Computed values

| Compound | Symmetry | Case | Theory | Median free path (heat carriers) [nm] | Median speed (heat carriers) [km/s] | Median lifetime (heat carriers) [ps] |
|---|---|---|---|---|---|---|
| BaSiO3 | C2/c | at 300 K | DFT (r2SCAN) | 43 | 2.6 | 12 |
| Mg6MnS8 | Fm-3m | at 600 K | DFT (r2SCAN) | 11 | 3.6 | 2.8 |